Computed values

At the MACE-MPA-0 (machine-learned potential) level, SrHg (Pm-3m) shows a conventional cell volume (Z = 1) of 65.58 Å³.

According to r2SCAN meta-GGA, F6 La1 Rh1 (#148) has a conventional cell volume (hexagonal axes) of 372.0 Å³ and a number of atoms in the cell of 24.

At the HSE06 hybrid DFT level, Al1 As2 Ga2 Sb1 (#44) shows a conventional cell volume of 298.7 Å³, a number of atoms in the cell of 12 and a volume per atom of 24.89 Å³.

At the DFT (PBEsol) level, C1 Ge3 Si2 (#156) shows a conventional cell volume (6 atoms) of 107.5 Å³ and a volume per atom of 17.92 Å³.

According to optB88-vdW, Ag1 Mo1 O6 Sr2 (#12) (remark: doubtful: it relaxed to a cell whose proportions differ from the given one's by over 8%) has a conventional cell volume (Z = 2) of 278.4 Å³.

At the r²SCAN+rVV10 level, Br3 Cs1 Hg1 (#167) shows a conventional cell volume (hexagonal axes) of 1025 Å³ and a number of formula units Z of 6.

At the DFT (PBEsol) level, In1 N1 Zr2 (#160) shows a conventional cell volume (hexagonal axes) of 204.8 Å³ and a number of formula units Z of 3.

At the r²SCAN+rVV10 level, Na2SmAcTe4 (P2/m) shows a conventional cell volume of 273.9 Å³, a number of formula units Z of 1 and a volume per atom of 34.24 Å³.

At the r2SCAN meta-GGA level, Ge2 N2 O1 (#36) shows a conventional cell volume (20 atoms) of 276.0 Å³.

At the r2SCAN meta-GGA level, Ir3 Rh1 Sn2 Ti2 (#21) shows a conventional cell volume (Z = 2) of 250.8 Å³.

At the r²SCAN+rVV10 level, Cl1 Rh1 Te1 (#194) shows a conventional cell volume (Z = 4) of 295.4 Å³.

At the r²SCAN+rVV10 level, Ag1 Cs2 Sb1 Te4 (#70) shows a conventional cell volume of 2529 Å³ and a number of formula units Z of 8.